crystal; symmetry; system; method; remark; result
hexagonal lanthanum(III) oxide; P-3m1; La-site vacancy next to Al substituting for La; r2SCAN; Al_La–v_La can rearrange into a lower defect; binding energy E_b for Al_La[0] + V_La[3−] -> (Al_La-V_La)[3−] (energy cost of separating the pair) 0.41 eV
orthorhombic YGe (010)/orthorhombic BaB2Se6 (001); -; -; r2SCAN+rVV10; -; "minimum interfacial distance 2.76 Å; interface dipole potential step ΔV -1.52 eV"
two-layer NbSe2Br2 (bulk space group 12); -; -; r2SCAN+rVV10; -; "k_n 42.6 GPa/nm; shear stiffness 9.8 GPa/nm; z_min(upper-layer nuclei) − z_max(lower-layer nuclei) 2.253 Å"
Mg2Sc6O; Fm-3m; -; LDA; -; V/N 19.5 Å3/atom
Ga3Hf3IrRh2; P-62m; -; r2SCAN; -; "principal component of the electric field gradient at the gallium site 6.19 ×10²¹ V/m²; EFG asymmetry (Ga) 0.08; magnitude of the Ga quadrupole coupling constant 25.6 MHz; highest NQR transition frequency for Ga 12.8 MHz"
Ba4CuIrZn2; P-6m2; -; r2SCAN+rVV10; -; "average volume of barium atoms by Bader partitioning 46.7 Å3; average volume of iridium atoms by Bader partitioning 33.2 Å3; average volume of copper atoms by Bader partitioning 25.2 Å3; average volume of zinc atoms by Bader partitioning 22.7 Å3"
Sc3Au4Zn2In2; P-3m1; -; r2SCAN; -; "reflectivity for light of wavelength 450 nm 56 %; reflectivity for light of wavelength 550 nm 52 %; reflectivity for light of wavelength 633 nm 60 %; reflectivity for light of wavelength 650 nm 61 %"
SiAs; R-3m; -; r2SCAN+rVV10; -; "silicon 3p occupation number per atom 2.6; arsenic 4s occupation number per atom 1.6; occupied As 4s band center relative to the valence band maximum -11.18 eV; arsenic 4p occupation number per atom 3.5; occupied As 4p band center relative to the valence band maximum -3.76 eV"
BaF7P; P-1; Y substituting for Ba, at the chemical potential limit most favorable to the defect; r2SCAN with HSE06 band edges; -; formation energy with the Fermi level at midgap 1.04 eV
AlAs8Ga7; F-43m; neutral Ga-site vacancy, 4a site (0, 0, 0), Ga-rich conditions; r2SCAN; -; formation energy before relaxation 4.06 eV
Fr2GeLi2O4; P-1; -; r2SCAN; -; V/N 17.7 Å3/atom
AlAs2In2P; Cm; -; PET-OMat-S (machine-learned potential); -; bulk modulus B_0 57 GPa